compound, space group, theory, theoretical band gap [eV]
AgZnGaS₃, Cm, GW (G₀W₀@r²SCAN), 2.10